DFT results

Crystal; Symmetry; Theory; Result
TlCu2Se2; I4/mmm; r²SCAN+rVV10; "density 7.86 g cm⁻³; E_hull (compound itself excluded from the hull) -49 meV per atom; cohesive energy 3.52 eV atom⁻¹; DOS(E_F) 0.43 per eV per atom"
InBN2; P-4m2; DFT (PBEsol); "aggregate shear-wave velocity V_S 4.210 km/s; Debye temperature (elastic) 650.0 K"